When SnBi2Se4 (space group #67) is calculated with GGA-PBEsol, the unit cell volume is 797.0 Å³ and the number of formula units Z is 4.